Calculated properties

δ-TiN ((001) biaxial strain, ε = +1%) was studied in PBEsol+DMFT, where its electronic heat capacity coefficient γ equals 2.382 mJ/(mol K²). As measured, unstrained TiN (Fm-3m) has a Sommerfeld coefficient of 2.5 mJ/(mol K²) (low-temperature specific heat). Within PBEsol+DMFT, tetragonal Co8Pt (space group I4/mmm, tetragonal) (uniaxial strain ε = +1% along [110]) is found to have an electronic heat capacity coefficient γ of 114.48 mJ/(mol K²). hexagonal TaTi2C (space group P6_3/mmc, hexagonal) was studied in PBEsol+DMFT, where its electronic heat capacity coefficient γ equals 9.928 mJ/(mol K²). The (100) surface of ZrTiSn (space group I4/mmm) (5.9 Å film) was studied in PBEsol+DMFT, where its electronic heat capacity coefficient γ equals 21.267 mJ/(mol K²).